First-principles data

When orthorhombic mercuric sulfate (#31) is calculated with r²SCAN, the cell volume V (12 atoms) is 154.2 Å³.
We ran DFT-LDA on Ti2Pd2AlP (R3m) and found that its cell volume V (hexagonal axes) is 291.9 Å³ and its number of formula units Z is 3.
We ran GGA-PBE on monoclinic TaNbO$_{5}$ (#6) and found that its cell volume V (Z = 1) is 98.73 Å³ and its volume per atom is 14.10 Å³.
When orthorhombic lithium cyanide (#62) is calculated with HSE, the cell volume V is 213.3 Å³ and the number of formula units Z is 4.